r²SCAN gives Pt2GaSi (#59) a mean Bader charge (Pt) of -1.02 e, a mean Bader charge (Ga) of 0.75 e and a mean Bader charge (Si) of 1.28 e.

r2SCAN+rVV10 gives Rb2MnSeS2 (C2/m) a mean Bader charge (Rb) of 0.82 e, a mean Bader charge (Mn) of 1.13 e, a mean Bader charge (Se) of -0.87 e and a mean Bader charge (S) of -0.95 e.

r²SCAN gives Y4Au3Al (#25) a mean Bader charge (Y) of 1.68 e, a mean Bader charge (Au) of -1.93 e and a mean Bader charge (Al) of -0.91 e.

r2SCAN+rVV10 predicts that CsYGeBr6 (#149) has a mean Bader charge (Cs) of 0.88 e, a mean Bader charge (Y) of 2.09 e, a mean Bader charge (Ge) of 1.04 e and a mean Bader charge (Br) of -0.67 e.

r²SCAN gives ScNiAuIn (#216) a mean Bader charge (Sc) of 1.59 e, a mean Bader charge (Ni) of -0.62 e, a mean Bader charge (Au) of -1.30 e and a mean Bader charge (In) of 0.32 e.

r2SCAN+U gives MgMn2O4 (Cm) a mean Bader charge (Mg) of 1.75 e, a mean Bader charge (Mn) of 1.79 e and a mean Bader charge (O) of -1.33 e.

r²SCAN gives HfTi5Pd6 (#65) a mean Bader charge (Hf) of 1.49 e, a mean Bader charge (Ti) of 1.23 e and a mean Bader charge (Pd) of -1.28 e.

r²SCAN predicts that ordered Ta0.8Nb0.2Ru (#123) has a mean Bader charge (Ta) of 1.23 e, a mean Bader charge (Nb) of 1.01 e and a mean Bader charge (Ru) of -1.19 e.

r²SCAN gives SrCaGe2O6 (C2/c) a mean Bader charge (Sr) of 1.63 e, a mean Bader charge (Ca) of 1.65 e, a mean Bader charge (Ge) of 2.43 e and a mean Bader charge (O) of -1.36 e.

r2SCAN+U gives Rb2Co3AcF12 (#148) a mean Bader charge (Rb) of 0.93 e, a mean Bader charge (Co) of 1.72 e, a mean Bader charge (Ac) of 2.50 e and a mean Bader charge (F) of -0.79 e.

r2SCAN+rVV10 predicts that C6H9N7O3 (#2) has a mean Bader charge (C) of 0.95 e, a mean Bader charge (H) of 0.28 e, a mean Bader charge (O) of -1.20 e and a mean Bader charge (N) of -0.65 e.

r²SCAN gives Sc4TiAu5 (P4/mmm) a mean Bader charge (Sc) of 1.66 e, a mean Bader charge (Ti) of 1.36 e and a mean Bader charge (Au) of -1.60 e.

r2SCAN+rVV10 predicts that RbKGeS3 (#12) has a mean Bader charge (Rb) of 0.83 e, a mean Bader charge (K) of 0.83 e, a mean Bader charge (Ge) of 1.42 e and a mean Bader charge (S) of -1.03 e.

r²SCAN gives Ti2Zn (#63) a mean Bader charge (Ti) of 0.65 e and a mean Bader charge (Zn) of -1.29 e.

r²SCAN gives AgSnSe2 (P4/mmm) a mean Bader charge (Ag) of 0.41 e, a mean Bader charge (Sn) of 1.06 e and a mean Bader charge (Se) of -0.74 e.

r²SCAN gives ScIn(PO4)2 (#119) a mean Bader charge (Sc) of 2.21 e, a mean Bader charge (In) of 2.17 e, a mean Bader charge (P) of 3.88 e and a mean Bader charge (O) of -1.52 e.